Formula	Symmetry	Method	Resistivity times mean free path along worst axis [×10⁻¹⁶ Ω m²]	Spin polarisation of current [%]
Zr4CuSi	No. 124	DFT (r2SCAN)	18.7	5